Simulation summary

Calculations on monoclinic SnSSe in P2/m with PBE+D3 yield a unit cell volume of 149.9 Å³, a number of formula units Z of 2 and a volume per atom of 24.98 Å³. With PBE, we obtain for Li3CaMnAs3 in R-3 a volume of the conventional unit cell (hexagonal axes) of 963.7 Å³, a number of formula units Z of 6 and a volume per atom of 20.08 Å³. With r²SCAN, we obtain for cubic Mo2WNb in Fm-3m a cell volume (Z = 4) of 258.7 Å³ and a volume per atom of 16.17 Å³. Calculations on tetragonal AlInTi6N2 in P4/mmm with r²SCAN yield a unit cell volume of 142.8 Å³ and a number of atoms in the cell of 10. With r²SCAN, we obtain for tetragonal Pt2Pd4La2Si in I4/mmm a volume of the conventional unit cell of 340.0 Å³ and a number of atoms in the cell of 18. With r²SCAN, we obtain for tetragonal TlZn2Nb in P4/mmm a volume of the unit cell (Z = 1) of 68.52 Å³. Calculations on tetragonal Cs2Ge2Cl3Br3 in P-4m2 with PBE yield a volume of the unit cell of 331.8 Å³ and a number of atoms in the cell of 10. Calculations on MoRu6 in C2/m with r²SCAN+SOC yield a volume of the conventional unit cell of 193.9 Å³ and a number of atoms in the cell of 14. Calculations on cubic MoAlLi6O7F in F-43m with r²SCAN yield a conventional cell volume (Z = 4) of 494.1 Å³. With HSE06+D3, we obtain for Ba6SbB3S12 in P21/c a unit cell volume (Z = 4) of 2141 Å³. Calculations on orthorhombic CrWV2 in Immm with r²SCAN yield a unit cell volume of 107.0 Å³ and a number of atoms in the cell of 8. With PBEsol, we obtain for LaIn3Si2 in P6/mmm a conventional cell volume (6 atoms) of 140.7 Å³. With MACE-MPA-0 (machine-learned potential), we obtain for monoclinic CdTl2Pd6Pt3 in C2/m a unit cell volume of 410.5 Å³, a number of formula units Z of 2 and a volume per atom of 17.10 Å³. Calculations on SnGeSiO6 in P2 with rigid-ion Morse (force field) yield a unit cell volume (9 atoms) of 161.9 Å³. With r²SCAN, we obtain for tetragonal TiSi in I41/amd a conventional cell volume of 236.6 Å³ and a number of formula units Z of 8. With LDA, we obtain for Ag3SeF2 in Immm a volume of the unit cell (Z = 2) of 188.7 Å³. Calculations on hexagonal MoW2Te6 in P-6m2 with rev-vdW-DF2 yield a volume of the unit cell (9 atoms) of 236.8 Å³. With PBEsol, we obtain for tetragonal GeSc2Te4 in I-4m2 a conventional cell volume (Z = 2) of 391.0 Å³. Calculations on tetragonal HfGeN2O in I4mm with MACE-MPA-0 (machine-learned potential) yield a unit-cell volume (10 atoms) of 155.3 Å³. Calculations on ZnSiPBi in Cc with PBEsol+D3(BJ) yield a unit-cell volume (Z = 4) of 365.2 Å³ and a volume per atom of 22.83 Å³. With r²SCAN, we obtain for Ti2Co3Sn2 in R3m a unit-cell volume (hexagonal axes, 21 atoms) of 318.2 Å³. Calculations on orthorhombic FeBiO3 with PBEsol (remark: not the ground state) yield a unit cell volume of 227.1 Å³ and a number of atoms in the cell of 20. Calculations on monoclinic Sr2P2O7 in C2/m with PBEsol yield a unit-cell volume of 321.7 Å³ and a number of formula units Z of 2. With r²SCAN+rVV10, we obtain for TmWO3(PO4) in P21 a volume of the unit cell of 986.4 Å³ and a number of atoms in the cell of 80. With HSE06, we obtain for tetragonal Ba2As in I4/mmm a volume of the conventional unit cell of 459.0 Å³ and a number of formula units Z of 4. Calculations on monoclinic SnLi2S3 in Cc with HSE06 yield a unit-cell volume of 531.1 Å³ and a number of atoms in the cell of 24. Calculations on tetragonal CoLaSb in I41md with HISS (remark: doubtful: it relaxed to a cell whose proportions differ from the given one's by over 8%) yield a unit cell volume of 281.1 Å³, a number of formula units Z of 4 and a volume per atom of 23.42 Å³. With PET-OMat-S+D3(BJ) (machine-learned potential), we obtain for monoclinic SnHfSe3S in Cm a cell volume of 588.8 Å³ and a number of atoms in the cell of 24. With MACE-MPA-0 (machine-learned potential), we obtain for tetragonal Cr4V5 in I4/mmm a cell volume V of 226.2 Å³, a number of atoms in the cell of 18 and a volume per atom of 12.57 Å³. With SevenNet-0 (machine-learned potential), we obtain for orthorhombic PtCaH4 in Immm (remark: doubtful: it relaxed to a cell whose proportions differ from the given one's by over 8%) a volume of the conventional unit cell of 134.0 Å³, a number of formula units Z of 2 and a volume per atom of 11.17 Å³. With r²SCAN+rVV10, we obtain for rhombohedral Ni2FeTe3 in R-3c a unit cell volume (hexagonal axes) of 675.9 Å³ and a number of formula units Z of 6. With PBEsol+U, we obtain for Pb3HfTi2O9 in Cmmm a volume of the conventional unit cell of 386.3 Å³ and a number of formula units Z of 2.